Computed values

PtNiGeSi (space group Pmm2) by HSE06 hybrid DFT → unit-cell volume 54.97 Å³, number of formula units Z 1
In4NSb3 (space group I-42m) by HSE06 hybrid DFT → unit-cell volume 459.5 Å³, number of formula units Z 2